Calculated properties

Calculations on monoclinic CuZr2 (C2/m, no. 12) with DFT (PBEsol) yield a unit cell volume (12 atoms) of 225.6 Å³ and a volume per atom of 18.80 Å³. With DFT (r2SCAN), we obtain for Co3IrPd2 (Amm2) a unit cell volume of 156.0 Å³ and a number of formula units Z of 2.